LiNbO3-type lithium metatantalate by r2SCAN0 → unit-cell volume (hexagonal axes) 309.9 Å³, number of atoms in the cell 30, volume per atom 10.33 Å³
Rb2AgTaS4 in Fddd by DFT (PBE) → cell volume 2019 Å³, number of formula units Z 8, volume per atom 31.55 Å³
Mg48Si34O85(OH)62 in Pm by PBE+D3 (remark: it relaxed far from the starting structure) → unit cell volume 2916 Å³, number of formula units Z 1
rock-salt CaS in Fm-3m by PBEsol+D3 → volume of the conventional unit cell 176.5 Å³, number of atoms in the cell 8, volume per atom 22.06 Å³
tellurantimony (antimony tritelluride) by rev-vdW-DF2 → unit cell volume (hexagonal axes) 489.9 Å³, number of atoms in the cell 15
Mo5Si2 in I4/mmm, tetragonal by r2SCAN meta-GGA → volume of the unit cell (14 atoms) 205.2 Å³
BaAgBiS3 in P2_1/m, monoclinic by HISS → unit-cell volume (12 atoms) 314.8 Å³
MgAu2ZnGa in P3m1, trigonal by PET-MAD-S 1.6 (machine-learned potential) → unit cell volume 91.27 Å³, number of formula units Z 1
CuZn2Ge in Pmm2, orthorhombic by optB88-vdW → cell volume V (4 atoms) 62.30 Å³, volume per atom 15.58 Å³
KCaSb in P4/nmm by r2SCAN meta-GGA → unit-cell volume (Z = 2) 235.4 Å³
CaAsP2 in P-1, triclinic by r2SCAN meta-GGA → unit cell volume 170.8 Å³, number of formula units Z 2
PaAu2 in P6/mmm, hexagonal by r2SCAN meta-GGA → unit-cell volume 62.64 Å³, number of atoms in the cell 3, volume per atom 20.88 Å³
InBPAs in Pmm2, orthorhombic by r2SCAN meta-GGA → unit-cell volume 76.19 Å³, number of atoms in the cell 4
VNiSi in P6_3/mmc, hexagonal by PET-OMat-S (machine-learned potential) → volume of the conventional unit cell 72.27 Å³, number of atoms in the cell 6, volume per atom 12.05 Å³
In3NPSb in P3m1, trigonal by PET-OMat-S (machine-learned potential) → unit-cell volume (6 atoms) 153.3 Å³
CsRb5O2 in Amm2, orthorhombic by r2SCAN+rVV10 → conventional cell volume 853.1 Å³, number of formula units Z 2
YS2 (yttrium disulfide) in P2_1/c, monoclinic by PET-MAD-S 1.6 (machine-learned potential) → volume of the unit cell 242.5 Å³, number of atoms in the cell 12
WTeO6 in P2_1, monoclinic by DFT (PBEsol) → volume of the conventional unit cell 210.9 Å³, number of formula units Z 2
YB2C in R-3m by r2SCAN meta-GGA → volume of the conventional unit cell (hexagonal axes) 407.9 Å³, number of formula units Z 9
CaClF (calcium chlorofluoride) in Pnma, orthorhombic by DFT (PBE) → cell volume V (12 atoms) 307.1 Å³, volume per atom 25.59 Å³
fcc metallic silver by r2SCAN meta-GGA → unit-cell volume 69.13 Å³, number of atoms in the cell 4
CoNiSi4 in R-3m, rhombohedral by DFT-LDA → unit cell volume (hexagonal axes) 221.9 Å³, number of formula units Z 3
CsLiCdTe2 in I-4m2 by WC → unit cell volume 327.4 Å³, number of atoms in the cell 10
AuIn3 in Pm-3n by optB88-vdW → unit-cell volume 201.9 Å³, number of atoms in the cell 8